Calculated properties

CoLi4TeO6 (C2, no. 5) by harmonic phonons (r²SCAN, with PBEsol+U's Born charges) => DFT (r2SCAN) vibrational entropy at T = 298 K 206 J/(mol K), Cv (r2SCAN, harmonic, T = 298 K) 228 J/(mol K), frequency of the top phonon branch at Γ at the r2SCAN level, ignoring LO-TO splitting 661 cm^-1, softest unstable phonon frequency calculated with the r2SCAN functional (negative, or 0 if there is none) 0 cm^-1, minimum optical phonon frequency at q = 0 (r2SCAN, imaginary given as negative) 114 cm^-1, average phonon frequency ⟨ω⟩ calculated with r2SCAN 366 cm^-1
Cu3O2 (R-3m, no. 166) by r²SCAN, harmonic => DFT (r2SCAN) vibrational entropy at T = 298 K 138.0 J/(mol K), frequency of the top phonon branch at Γ at the r2SCAN level, ignoring LO-TO splitting 673 cm^-1, softest unstable phonon frequency calculated with the r2SCAN functional (negative, or 0 if there is none) 0 cm^-1, minimum optical phonon frequency at q = 0 (r2SCAN, imaginary given as negative) 105 cm^-1, average phonon frequency ⟨ω⟩ calculated with r2SCAN 298 cm^-1, E_ZPE (r2SCAN) 55.5 meV atom⁻¹
ScGeSi (Cmcm) by r²SCAN, harmonic => DFT (r2SCAN) vibrational entropy at T = 298 K 84.3 J/(mol K), frequency of the top phonon branch at Γ at the r2SCAN level, ignoring LO-TO splitting 435 cm^-1, softest unstable phonon frequency calculated with the r2SCAN functional (negative, or 0 if there is none) 0 cm^-1, minimum optical phonon frequency at q = 0 (r2SCAN, imaginary given as negative) 103 cm^-1, average phonon frequency ⟨ω⟩ calculated with r2SCAN 211 cm^-1, E_ZPE (r2SCAN) 39.2 meV atom⁻¹
rock-salt LaSe (Fm-3m) by r²SCAN, harmonic => DFT (r2SCAN) vibrational entropy at T = 298 K 81.6 J/(mol K), frequency of the top phonon branch at Γ at the r2SCAN level, ignoring LO-TO splitting 180 cm^-1, softest unstable phonon frequency calculated with the r2SCAN functional (negative, or 0 if there is none) 0 cm^-1, minimum optical phonon frequency at q = 0 (r2SCAN, imaginary given as negative) 180 cm^-1, average phonon frequency ⟨ω⟩ calculated with r2SCAN 121 cm^-1, E_ZPE (r2SCAN) 22.5 meV atom⁻¹ [experiment: standard entropy = 19.4 cal/(mol K) (298 K)]